Computed values

[EAM (force field)] PdAuCu3 (C2/c): volume = 13.6 Å³/atom